Calculated properties

Q: What does r²SCAN+rVV10 give for BS in C2/m, No. 12?
A: The M_tot per f.u. is 0.00 μ_B.

Task: estimate the PBE+U result for KMnSbO4 in R-3.
Answer: net moment per formula unit 0.00 μB

Task: estimate the r²SCAN+rVV10 result for PaRb2Cl4F2 in C2/m, No. 12.
Answer: total spin moment per formula unit 1.00 μB

Task: estimate the r²SCAN result for HfNaSe2 in P-3m1, No. 164.
Answer: net magnetic moment 0.00 μB/formula unit

Task: estimate the r²SCAN+rVV10 result for Ba3CeCrS6 in R-3c.
Answer: net moment per formula unit 1.00 μB

Q: What does r²SCAN give for VMgN2 in R-3m, No. 166?
A: The total magnetization is 0.00 μB per formula unit.

Task: estimate the r²SCAN result for Pd12LaB6 in Cmc21, No. 36.
Answer: magnetic moment 0.00 μB/formula unit

Task: estimate the r²SCAN result for AuMg2 in P4/nmm, No. 129.
Answer: total spin moment 0.00 μB/formula unit

Task: estimate the r²SCAN result for FeIr5 in Cmmm.
Answer: net moment per formula unit 0.00 μB

Task: estimate the r²SCAN+rVV10 result for AuBaSeF in Cmme, No. 67.
Answer: magnetic moment 0.00 μB per formula unit

Task: estimate the r²SCAN result for AgPd12Ca3 in Im-3m, No. 229.
Answer: magnetic moment 0.00 μB per formula unit

Q: What does r²SCAN+rVV10 give for Cs3TaO8 in I-42m, No. 121?
A: The magnetic moment is 0.00 μB/formula unit.

Q: What does r²SCAN+U give for Cu2Ge3O8 in C2/m?
A: The total magnetic moment per formula unit is 0.00 μB.

Q: What does PBE give for TbReSi2 in Cmcm (remark: 4f moments left out)?
A: The magnetic moment is 0.00 μB per formula unit.

Q: What does PW91 give for Fe3Pd3CoMn in Pmm2, No. 25 (remark: another spin order may be lower)?
A: The total magnetization is 15.01 μB per formula unit.

Task: estimate the r²SCAN+rVV10 result for SnCrCd in P4/nmm, No. 129.
Answer: net moment 0.00 μB/formula unit

Q: What does r²SCAN give for Y2(CN2)3 in C2/m?
A: The total magnetic moment per formula unit is 0.00 μB.

Task: estimate the PBEsol result for PdCo in P4/mmm, No. 123 (remark: not the ground state).
Answer: total magnetization 0.00 μB per formula unit

Task: estimate the PBE result for NiCoFe in P3m1, No. 156 (remark: another spin order may be lower).
Answer: total magnetic moment 4.91 μB/formula unit

Q: What does r²SCAN give for LiSbO3 in Pnna, No. 52?
A: The magnetic moment per formula unit is 0.00 μB.

Task: estimate the r²SCAN+U result for layered perovskite NiK2F4.
Answer: net moment per formula unit 0.00 μB

Q: What does PBEsol give for Al2Mn3La3C2 in P-4m2, No. 115 (remark: another spin order may be lower)?
A: The M_tot per f.u. is 6.99 μ_B.

Q: What does r²SCAN+rVV10 give for Pt2AsSe in P-6m2, No. 187?
A: The magnetic moment is 0.00 μB/formula unit.

Task: estimate the r²SCAN result for ThCN in C2/m, No. 12.
Answer: magnetic moment 0.00 μB per formula unit

Q: What does r²SCAN give for La2Ca3Sb3O14 in C2/m, No. 12 (remark: the magnetic order is undecided)?
A: The total spin moment is 1.00 μB/formula unit.

Task: estimate the r²SCAN result for Mg3SrSi in P4/nmm, No. 129.
Answer: net magnetic moment 0.00 μB per formula unit

Q: What does PBE+U give for RbFeMo2O8 in P-3m1 (remark: other calculations of this phase find no net moment)?
A: The net moment is 5.00 μB/formula unit.

Task: estimate the r²SCAN+rVV10 result for SnPtI6 in R-3, No. 148.
Answer: net moment 0.00 μB/formula unit

Q: What does r²SCAN give for Mg2PrP2 in P-3m1, No. 164 (remark: 4f moments left out)?
A: The total magnetic moment is 0.00 μB per formula unit.

Q: What does r²SCAN give for NiCoB in Ima2, No. 46 (remark: other calculations of this phase find no net moment)?
A: The total magnetic moment per formula unit is 1.50 μB.

Task: estimate the r²SCAN result for RuAl6Ge2 in P-62m.
Answer: M_tot per f.u. 0.00 μ_B

Q: What does r²SCAN give for Ni2HgSbTe2 in P63/mmc, No. 194?
A: The net magnetic moment is 0.00 μB/formula unit.